Calculated properties

Task: estimate the r²SCAN+rVV10 result for C18H12N4 [P-1, No. 2] (at 1 GPa).
Answer: computed E_g 1.5 eV

Task: estimate the PBEsol+DMFT result for Al4NbC5 [I4/m, No. 87].
Answer: computed E_g 0.0 eV

Task: estimate the r²SCANh result for InGeSbSe4 [R3m, No. 160] (shear strain of +4.5% between the [11-20] and [0001] directions).
Answer: computed E_g 0.3 eV

Q: What does DD-r²SCANH+SOC give for MgGa2PbN4 [I-42m, No. 121]?
A: The computed E_g is 1.8 eV.